At the DFT-r2SCAN level, Cr2EuNaO8 (No. 119) shows an electron density of states mass of 23 m_e, an effective density of conduction states at 300 K of 2.7e+21 per cm³, a distance to the next conduction band of its spin of 1.81 eV, a hole mass of 30 m_e, a hole density of states mass of 23 m_e and an effective density of valence states at 300 K of 2.8e+21 per cm³. According to DFT-r2SCAN, Ho2O2CN2 (No. 164) has an electron density of states mass of 0.73 m_e, an effective density of conduction states at 300 K of 1.6e+19 per cm³, a distance to the next conduction band of 1.20 eV, a hole mass of 2.9 m_e, a hole density of states mass of 7.8 m_e and an effective density of valence states at 300 K of 5.5e+20 per cm³. At the DFT-r2SCAN level, ZnSnF4 (C2/c) shows an electron density of states mass of 2.3 m_e, an effective density of conduction states at 300 K of 8.6e+19 per cm³, a distance to the next conduction band of 1.12 eV, a hole mass of 2.3 m_e, a hole density of states mass of 2.7 m_e and an effective density of valence states at 300 K of 1.1e+20 per cm³. According to r2SCAN+U, CsUBr6 (cesium hexabromouranate(V)) (No. 166) has an electron density of states mass of 9.4 m_e, an effective density of conduction states at 300 K of 7.2e+20 per cm³, a distance to the next conduction band of its spin of 0.00 eV, a hole mass of 1.5 m_e, a hole density of states mass of 1.6 m_e and an effective density of valence states at 300 K of 5e+19 per cm³. According to DFT-r2SCAN, MnLi2NaH6 (No. 146) has an electron density of states mass of 3.4 m_e, an effective density of conduction states at 300 K of 1.6e+20 per cm³, a distance to the next conduction band of its spin of 0.19 eV, a distance to the conduction bottom of the other spin of 0.42 eV, a hole mass of 6.0 m_e and a hole density of states mass of 4.2 m_e. At the r2SCAN+rVV10 level, PrRbTe4 (No. 125) shows an electron density of states mass of 2.2 m_e, an effective density of conduction states at 300 K of 8.2e+19 per cm³, a distance to the next conduction band of 0.21 eV, a hole mass of 0.40 m_e, a hole density of states mass of 0.86 m_e and an effective density of valence states at 300 K of 2e+19 per cm³. According to DFT-r2SCAN, V2BaNa2O7 (No. 155) has an electron density of states mass of 13 m_e, an effective density of conduction states at 300 K of 1.2e+21 per cm³, a distance to the next conduction band of 0.00 eV, a hole mass of 9.0 m_e, a hole density of states mass of 13 m_e and an effective density of valence states at 300 K of 1.2e+21 per cm³. At the r2SCAN+rVV10 level, NaFeS2 (C2/m) shows an electron density of states mass of 8.7 m_e, an effective density of conduction states at 300 K of 6.4e+20 per cm³, a distance to the next conduction band of its spin of 0.04 eV, a hole mass of 2.0 m_e, a hole density of states mass of 5.1 m_e and an effective density of valence states at 300 K of 2.9e+20 per cm³. According to r2SCAN+rVV10, Cu2LiCsCl4 (No. 23) has an electron density of states mass of 0.63 m_e, an effective density of conduction states at 300 K of 1.3e+19 per cm³, a distance to the next conduction band of 0.92 eV, a hole mass of 1.9 m_e, a hole density of states mass of 1.8 m_e and an effective density of valence states at 300 K of 5.9e+19 per cm³. At the DFT-r2SCAN level, BiSbO3 (C2/c) shows an electron density of states mass of 1.1 m_e, an effective density of conduction states at 300 K of 3.1e+19 per cm³, a distance to the next conduction band of 0.33 eV, a hole mass of 1.3 m_e, a hole density of states mass of 1.5 m_e and an effective density of valence states at 300 K of 4.5e+19 per cm³.